Computed values

Formula; Symmetry; Functional; Total spin moment [μB per formula unit]
ZrPd3; Pm-3m; r2SCAN; 0.00